Ba₃Al₂Se₆ in No. 15; r²SCAN+rVV10; electrons per atom (filled shells, Ba 5p): 6.0; band centre from the valence band top (filled shells, Ba 5p): -12.42 eV; electrons per atom (filled shells, Al 3p): 1.8; electrons per atom (filled shells, Se 4p): 5.1; band centre from the valence band top (filled shells, Se 4p): -1.65 eV
MgAgGa in No. 187; DFT-r2SCAN; electrons per atom (filled shells, Ag 4d): 9.8; band centre from the Fermi level (filled shells, Ag 4d): -5.65 eV; electrons per atom (filled shells, Ga 4s): 1.5; band centre from the Fermi level (filled shells, Ga 4s): -6.54 eV; electrons per atom (filled shells, Ga 4p): 3.0; band centre from the Fermi level (filled shells, Ga 4p): -3.12 eV
Sc₅Ga₂ in No. 72; DFT-r2SCAN; electrons per atom (filled shells, Sc 3d): 1.8; band centre from the Fermi level (filled shells, Sc 3d): -1.16 eV; electrons per atom (filled shells, Ga 4s): 1.3; band centre from the Fermi level (filled shells, Ga 4s): -6.48 eV; electrons per atom (filled shells, Ga 4p): 2.9; band centre from the Fermi level (filled shells, Ga 4p): -1.88 eV
Y₂Ti₂SiO₉ in No. 12; DFT-r2SCAN; electrons per atom (filled shells, O 2p): 5.0; band centre from the valence band top (filled shells, O 2p): -2.12 eV
RbSe₂Br₆ in No. 15; r²SCAN+rVV10; electrons per atom (filled shells, Rb 4p): 6.0; band centre from the valence band top (filled shells, Rb 4p): -10.02 eV; electrons per atom (filled shells, Se 4p): 3.6; electrons per atom (filled shells, Br 4p): 5.3; band centre from the valence band top (filled shells, Br 4p): -2.06 eV
Ca₂MgSbO₆ in No. 14; DFT-r2SCAN; electrons per atom (filled shells, Sb 5s): 0.6; band centre from the Fermi level (filled shells, Sb 5s): -7.16 eV; electrons per atom (filled shells, Sb 5p): 1.0; band centre from the Fermi level (filled shells, Sb 5p): -4.02 eV; electrons per atom (filled shells, O 2p): 5.2; band centre from the Fermi level (filled shells, O 2p): -1.67 eV
Ta₄WMo in No. 123; DFT-r2SCAN; electrons per atom (filled shells, Ta 5d): 4.0; band centre from the Fermi level (filled shells, Ta 5d): -1.93 eV; electrons per atom (filled shells, W 5d): 5.0; band centre from the Fermi level (filled shells, W 5d): -2.04 eV; electrons per atom (filled shells, Mo 4d): 5.4; band centre from the Fermi level (filled shells, Mo 4d): -1.94 eV
La6PtTe2 in P-62m; r²SCAN+rVV10; electrons per atom (filled shells, Te 5s): 1.6; band centre from the Fermi level (filled shells, Te 5s): -12.09 eV; electrons per atom (filled shells, Te 5p): 4.2; band centre from the Fermi level (filled shells, Te 5p): -3.97 eV
La₃Cu₄Si₄ in No. 71; DFT-r2SCAN; electrons per atom (filled shells, Si 3p): 3.2; band centre from the Fermi level (filled shells, Si 3p): -2.63 eV
Ta₅Fe₃ in No. 193; DFT-r2SCAN; electrons per atom (filled shells, Ta 5d): 4.1; band centre from the Fermi level (filled shells, Ta 5d): -2.35 eV; electrons per atom (filled shells, Fe 3d): 6.8; band centre from the Fermi level (filled shells, Fe 3d): -2.24 eV
Li₂AlBr₅ in No. 58; r²SCAN+rVV10; electrons per atom (filled shells, Al 3p): 1.5; electrons per atom (filled shells, Br 4p): 5.5; band centre from the valence band top (filled shells, Br 4p): -1.44 eV
chantalite (CaAl₂SiO₄(OH)₄); DFT-r2SCAN; electrons per atom (filled shells, O 2p): 5.2; band centre from the valence band top (filled shells, O 2p): -2.65 eV
CsAuNpTe3 in Cmcm; r²SCAN+rVV10; electrons per atom (filled shells, Cs 5p): 6.0; band centre from the valence band top (filled shells, Cs 5p): -8.51 eV; electrons per atom (filled shells, Au 5d): 9.7; band centre from the valence band top (filled shells, Au 5d): -3.88 eV; electrons per atom (filled shells, Np 6d): 2.4; electrons per atom (filled shells, Np 5f): 4.1
La₄Rh₂Pd₅ in No. 10; DFT-r2SCAN; electrons per atom (filled shells, Pd 4d): 9.3; band centre from the Fermi level (filled shells, Pd 4d): -3.03 eV
Eu₂GeB₂O₈ in No. 60; DFT-r2SCAN; electrons per atom (filled shells, Ge 4p): 1.0; band centre from the valence band top (filled shells, Ge 4p): -4.50 eV; electrons per atom (filled shells, B 2p): 1.0; band centre from the valence band top (filled shells, B 2p): -5.57 eV; electrons per atom (filled shells, O 2p): 4.9; band centre from the valence band top (filled shells, O 2p): -2.97 eV
Ba8PtGa2 in C2/m; r²SCAN+rVV10; electrons per atom (filled shells, Ga 4p): 3.2; band centre from the Fermi level (filled shells, Ga 4p): -0.88 eV